{"compound": "Mg₄Ag₃Al", "space_group": "P4/mmm, #123", "method": "r2SCAN", "volume of the conventional unit cell [Å³]": 146.2, "number of formula units Z": 1}
{"compound": "Ti₅Ta₂Nb", "space_group": "Fmm2, #42", "method": "r2SCAN", "volume of the conventional unit cell (Z = 4) [Å³]": 560.3}
{"compound": "BaSbS₂F", "space_group": "P2₁/c, #14", "method": "rVV10", "volume of the conventional unit cell (20 atoms) [Å³]": 516.5}
{"compound": "Np₃Te₄", "space_group": "I4̄3d, #220", "method": "MACE-MPA-0 (machine-learned potential)", "volume of the conventional unit cell (28 atoms) [Å³]": 800.8}
{"compound": "Cs3Zn2F7", "space_group": "I4/mmm", "method": "r2SCAN", "volume of the conventional unit cell (24 atoms) [Å³]": 413.3}
{"compound": "rocksalt NaCl", "space_group": "Fm3̄m, #225", "method": "LAK", "volume of the conventional unit cell [Å³]": 171.3, "number of formula units Z": 4, "volume per atom [Å³]": 21.41}
{"compound": "Sc₆Ni₂Cd", "space_group": "Immm, #71", "method": "r2SCAN", "volume of the conventional unit cell [Å³]": 731.9, "number of formula units Z": 4, "volume per atom [Å³]": 20.33}
{"compound": "La₂Ni₄AsP₃", "space_group": "P4̄m2, #115", "method": "r2SCAN", "volume of the conventional unit cell [Å³]": 158.0, "number of formula units Z": 1, "volume per atom [Å³]": 15.80}
{"compound": "Al₂AsP", "space_group": "P4̄m2, #115", "method": "r2SCAN", "volume of the conventional unit cell [Å³]": 86.72, "number of formula units Z": 1, "volume per atom [Å³]": 21.68}
{"compound": "Al₂NP", "space_group": "R3m, #160", "method": "PBE", "volume of the conventional unit cell (hexagonal axes, 12 atoms) [Å³]": 185.3}
{"compound": "Mn₂HfMoO₆", "space_group": "R3, #146", "method": "r2SCAN+U", "volume of the conventional unit cell (hexagonal axes, Z = 3) [Å³]": 353.4, "volume per atom [Å³]": 11.78}
{"compound": "La₂PAs", "space_group": "R3̄m, #166", "method": "PBEsol", "volume of the conventional unit cell (hexagonal axes) [Å³]": 331.0, "number of formula units Z": 3, "volume per atom [Å³]": 27.58}
{"compound": "CsKH₆SnO₆", "space_group": "R3, #146", "method": "SevenNet-0 (machine-learned potential)", "volume of the conventional unit cell (hexagonal axes, Z = 3) [Å³]": 551.3}
{"compound": "BaCa₅Ga₂O₂", "space_group": "I4/mmm, #139", "method": "r2SCAN+D4", "volume of the conventional unit cell [Å³]": 461.7, "number of formula units Z": 2}
{"compound": "NaCu₂PSe₂S₂", "space_group": "Fmm2, #42", "method": "r2SCAN", "volume of the conventional unit cell (32 atoms) [Å³]": 653.9, "volume per atom [Å³]": 20.43}
{"compound": "ordered Cd₀.₅Zn₀.₅O", "space_group": "R3̄m, #166", "method": "HSE06", "volume of the conventional unit cell (hexagonal axes) [Å³]": 136.1, "number of atoms in the cell": 12}
{"compound": "Ni2Ga3", "space_group": "P-3m1", "method": "PBEsol", "volume of the conventional unit cell (Z = 1) [Å³]": 67.56}
{"compound": "La₂AuZnGe₂", "space_group": "Pmm2, #25", "method": "r2SCAN", "volume of the conventional unit cell [Å³]": 142.4, "number of atoms in the cell": 6}
{"compound": "LuCo₃B₂", "space_group": "P6/mmm, #191", "method": "r2SCAN", "volume of the conventional unit cell [Å³]": 62.70, "number of formula units Z": 1}
{"compound": "CdAlSbSe", "space_group": "R3m, #160", "method": "r2SCAN", "volume of the conventional unit cell (hexagonal axes, Z = 3) [Å³]": 348.7}
{"compound": "AgCuNiSn", "space_group": "R3m, #160", "method": "r2SCAN+rVV10", "volume of the conventional unit cell (hexagonal axes, 24 atoms) [Å³]": 358.3}
{"compound": "K3Ir2H9", "space_group": "P63/mmc", "method": "r2SCAN", "volume of the conventional unit cell (28 atoms) [Å³]": 404.9, "volume per atom [Å³]": 14.46}
{"compound": "SiSe₂", "space_group": "C222₁, #20", "method": "SevenNet-l3i5+D3(BJ) (machine-learned potential)", "volume of the conventional unit cell [Å³]": 672.1, "number of atoms in the cell": 24}
{"compound": "YSc₄N₅", "space_group": "C2/m, #12", "method": "r2SCAN+D3(BJ)", "volume of the conventional unit cell [Å³]": 238.3, "number of atoms in the cell": 20}